Within LDA, tetragonal BaIn2Ga2 (space group No. 139) (at 6 GPa) is found to have a N(E) within ~0.2 eV of E_F of 0.203 states/eV per atom.

cubic Laves phase TiCr2 (+1% uniaxial strain along [111], other dimensions held) was studied in SCAN, where its N(E) within ~0.2 eV of E_F equals 0.504 states/eV per atom.

tetragonal Co2Pt4AuPd (space group No. 99) was studied in MS1, where its N(E) within ~0.2 eV of E_F equals 0.966 states/eV per atom, its near-E_F spin polarization equals -30.63 % and its maximum spin magnetic moment on a single atom equals 2.239 Bohr magnetons.

CsCl-type LaSb (space group Pm-3m) was studied in HSE06, where its N(E) within ~0.2 eV of E_F equals 0.407 states/eV per atom and its mean Fermi velocity ⟨v_F⟩ equals 4.558 10⁵ m/s.

Nb4Ag (space group I4/m) was studied in r²SCAN+SOC, where its N(E) within ~0.2 eV of E_F equals 0.837 states/eV per atom.

Nb6WPt (space group I4/mmm) was studied in LDA, where its N(E) within ~0.2 eV of E_F equals 0.771 states/eV per atom.

tetragonal V3Cr5 (space group No. 123) was studied in LDA, where its N(E) within ~0.2 eV of E_F equals 0.613 states/eV per atom.

rhombohedral RuCoNi2 (space group No. 166) was studied in PBEsol+SOC, where its N(E) within ~0.2 eV of E_F equals 1.366 states/eV per atom, its maximum spin magnetic moment on a single atom equals 1.666 Bohr magnetons and its largest single-atom μ_orb (magnitude) equals 0.084 Bohr magnetons.

monoclinic Ge3Se4 (space group No. 12) was studied in MGGAC, where its N(E) within ~0.2 eV of E_F equals 0.334 states/eV per atom.

tetragonal CoNiSn4 (space group No. 123) was studied in GGA-PBEsol, where its N(E) within ~0.2 eV of E_F equals 0.398 states/eV per atom, its shear modulus (VRH average) equals 46.02 GPa, its Young's modulus E in the Hill approximation equals 120.0 GPa, its c11 equals 159.2 GPa, its c12 equals 80.31 GPa and its c13 equals 65.16 GPa.

monoclinic InAg2Sn4 (space group No. 12) was studied in GGA-PBEsol, where its N(E) within ~0.2 eV of E_F equals 0.466 states/eV per atom.

tetragonal Ag2La3In (space group No. 123) was studied in r²SCAN (remark: doubtful: the average over energy may be far from the value at the Fermi level itself, and can even change the other way), where its N(E) within ~0.2 eV of E_F equals 0.986 states/eV per atom.

FeIr4Si2 (space group R-3m) was studied in GGA-PBEsol, where its N(E) within ~0.2 eV of E_F equals 0.503 states/eV per atom, its near-E_F spin polarization equals -25.21 %, its maximum spin magnetic moment on a single atom equals 2.898 Bohr magnetons, its magnetocrystalline anisotropy energy (positive for an easy axis) equals 0.168 meV atom⁻¹, its magnetocrystalline anisotropy energy density (positive for an easy axis) equals 1.955 MJ/m³ and its orbital part of the moment on the most strongly magnetic element equals 0.103 Bohr magnetons.

orthorhombic Mn2Co3Tl (space group No. 65) was studied in r²SCAN, where its N(E) within ~0.2 eV of E_F equals 0.575 states/eV per atom, its near-E_F spin polarization equals -25.11 % and its maximum spin magnetic moment on a single atom equals 3.530 Bohr magnetons.

Within LAK, orthorhombic Sc4Sb3Se (space group No. 65) (+1% biaxial strain in the (001) plane) is found to have a N(E) within ~0.2 eV of E_F of 0.297 states/eV per atom.

RuCuAl2 (space group Cmme) was studied in r²SCAN+rVV10, where its N(E) within ~0.2 eV of E_F equals 0.459 states/eV per atom.